Simulation summary

formula	space group	method	volume of the unit cell [Å³]	number of formula units Z
Ca$_4$SnAs$_4$	P2$_1$, no. 4	r2SCAN+rVV10	471.4	2